Computed values

* Ta2Pt3Se8 (Pbam): strained cells' stresses (r2SCAN) longitudinal elastic modulus (AMSET input) 56 GPa
* tetragonal Li₂HgGeO₄ (I-42m): strained cells' stresses (r2SCAN+rVV10) longitudinal elastic modulus (AMSET input) 130 GPa
* InGaTe3Se2 (Cm), temperature: 300, bands: hse06, carriers: electrons, doping: 19: strained cells' stresses (r2SCAN) longitudinal elastic modulus (AMSET input) 27 GPa
* monoclinic Ag₂ZnGeTe₄ (Pc): strained cells' stresses (r2SCAN+rVV10) longitudinal elastic modulus (AMSET input) 70 GPa
* rhombohedral ScVNi₂Sn₂ (R3m): strained cells' stresses (r2SCAN) longitudinal elastic modulus (AMSET input) 213 GPa
* trigonal AgScSe₂ (P3m1), temperature: 300, bands: hse06, carriers: electrons, doping: 19: strained cells' stresses (r2SCAN) longitudinal elastic modulus (AMSET input) 86 GPa
* monoclinic Ag₂In₂TeS₃ (C2): strained cells' stresses (r2SCAN) longitudinal elastic modulus (AMSET input) 72 GPa
* rhombohedral PbSnO₃ (R-3), temperature: 900, carriers: electrons, doping: 19: strained cells' stresses (r2SCAN+rVV10) longitudinal elastic modulus (AMSET input) 86 GPa